Simulation summary

amorphous (La2O3)0.389(HfO2)0.528(TiO2)0.083
functional: r²SCAN with HSE06's shift
remark: a learned potential made the glass
theoretical Tauc bandgap E_g: 4.873 eV
refractive index (633 nm): 2.068

amorphous (La2O3)0.681(TiO2)0.319
functional: r²SCAN with HSE06's shift
remark: a learned potential made the glass
theoretical Tauc bandgap E_g: 4.681 eV
refractive index (633 nm): 2.095

amorphous Si0.81Zr0.12B0.07O1.793N0.114
functional: r²SCAN with HSE06's shift
remark: a learned potential made the glass
theoretical Tauc bandgap E_g: 5.816 eV
refractive index (633 nm): 1.558

amorphous (Al2O3)0.9(Nb2O5)0.1
functional: r²SCAN with HSE06's shift
remark: a learned potential made the glass
theoretical Tauc bandgap E_g: 4.388 eV
refractive index (633 nm): 1.760